Simulation summary

Crystal & Space group & Functional & Bulk modulus [GPa] \\
\hline
monoclinic AuTeO$_4$ & C2/m & DFT-r2SCAN & 110 \\